First-principles data

CaZrO$_3$ in R3c was studied in HSE, where its unit-cell volume (hexagonal axes, 30 atoms) equals 395.7 Å³.

Mg$_4$Zr$_{15}$O$_{34}$ in P$\bar{1}$ was studied in r²SCAN, where its cell volume (53 atoms) equals 614.3 Å³.

MnFe$_3$ in R$\bar{3}$m was studied in GGA-PBEsol, where its unit cell volume (hexagonal axes, 12 atoms) equals 128.7 Å³.

C2BiO3 in C2/m was studied in HSE06+D3, where its cell volume V equals 343.2 Å³ and its number of atoms in the cell equals 24.

Within r²SCAN, Al$_3$RhS$_6$ in R3 is found to have a volume of the conventional unit cell (hexagonal axes, 30 atoms) of 511.5 Å³.

RbY3Pt8 in R3m was studied in GGA-PBEsol, where its unit cell volume (hexagonal axes) equals 671.0 Å³ and its number of atoms in the cell equals 36.

SrLaI$_4$ in C2/c was studied in GGA-PBE, where its unit cell volume equals 968.2 Å³ and its number of atoms in the cell equals 24.

YTeSe$_2$O in P4/nmm was studied in MACE-MPA-0 (machine-learned potential), where its cell volume V equals 230.0 Å³ and its number of atoms in the cell equals 10.

ordered Ga$_{0.5}$Al$_{0.5}$P$_{0.75}$Sb$_{0.25}$ in P3m1 was studied in MACE-MPA-0 (machine-learned potential), where its volume of the conventional unit cell equals 182.8 Å³, its number of atoms in the cell equals 8 and its volume per atom equals 22.85 Å³.

Within r²SCAN, Nd$_3$Ta$_2$N$_6$ in I4/mmm is found to have a unit cell volume of 322.3 Å³ and a number of formula units Z of 2.

FeNi$_2$Sn$_7$ in Fmm2 was studied in GGA-PBE, where its unit cell volume (80 atoms) equals 1645 Å³.

Mg$_2$PbSn$_2$S$_5$ in I4/mmm was studied in GGA-PBE, where its cell volume V equals 461.4 Å³, its number of formula units Z equals 2 and its volume per atom equals 23.07 Å³.

CdO in Fm-3m was studied in r²SCAN, where its cell volume equals 105.5 Å³ and its number of atoms in the cell equals 8.

Within r2SCAN+rVV10, ZnPbSSe in P$\bar{6}$m2 is found to have a unit cell volume (Z = 2) of 177.4 Å³.

Within r²SCAN, V2C in Pbcn is found to have a conventional cell volume of 129.5 Å³, a number of atoms in the cell of 12 and a volume per atom of 10.79 Å³.

Within MACE-MPA-0+D3(BJ) (machine-learned potential), CsH2AsO4 in P21/m is found to have a volume of the unit cell of 252.8 Å³, a number of formula units Z of 2 and a volume per atom of 15.80 Å³.